Task: estimate the r2SCAN meta-GGA result for strontium hafnium sulfide (C2/m).
Answer: closest Hf–S contact distance 2.42 Å and closest Sr–S contact distance 3.00 Å

Q: What does r2SCAN meta-GGA give for K₂CrPuS₄ (P2/m)?
A: The closest Cr–S contact distance is 2.52 Å, the closest Pu–S contact distance is 2.75 Å and the closest K–S contact distance is 3.08 Å.